Computed values

With DFT-r2SCAN, we obtain for Hf3TiN4 (No. 221) a volume of the unit cell of 88.69 Å³, a number of formula units Z of 1 and a volume per atom of 11.09 Å³.
With BLYP, we obtain for MgInSnBi (No. 99) a volume of the unit cell of 123.9 Å³ and a number of atoms in the cell of 4.